Computed values

Crystal  Space group  Functional  Result
mercury(II) sulfide  P6_3mc, hexagonal  vdW-DF-C09  volume of the conventional unit cell 206.9 Å³; number of formula units Z 4
HfZrFe4  F-43m  DFT (PBE)  unit-cell volume 344.2 Å³; number of formula units Z 4
Au2CdGeSe3Te  Cm, monoclinic  SOGGA  unit cell volume 414.2 Å³; number of atoms in the cell 16
delta-TaN  Fm-3m  DFT (PBE)  unit cell volume 86.11 Å³; number of atoms in the cell 8; volume per atom 10.76 Å³